Crystal	Symmetry	Method	Remark	Result
barium titanium sulfide	Pm-3m, No. 221	r2SCAN+rVV10	-	net magnetic moment 0.00 μB per formula unit
ZrMnSi2	Immm	r²SCAN	-	magnetic moment 0.00 μB per formula unit
YCu2Si2	P4/nmm	r²SCAN	-	magnetic moment 0.00 μB/formula unit
CaZn2Al2Ge2	P-6m2	r²SCAN	-	magnetic moment 0.00 μB per formula unit
TiPdAu2	Pmmn, No. 59	r²SCAN	-	total magnetic moment 0.00 μB per formula unit
O'3-NaNiO2	C2/m	r2SCAN+U	-	net moment 0.00 μB/formula unit
VCo2Al	Fm-3m, No. 225	BLYP	-	total magnetic moment per formula unit 1.99 μB
GdZr2Pd2	I4/mmm, No. 139	PBEsol+SOC	another spin order may be lower	net magnetic moment 7.27 μB/formula unit